Calculated properties

* orthorhombic Ba2CaMg (space group Imm2): r2SCAN unit-cell volume 384.6 Å³, number of formula units Z 2
* tetragonal Ga4SnSb2Te (space group I-42m): HSEsol unit cell volume (Z = 2) 456.5 Å³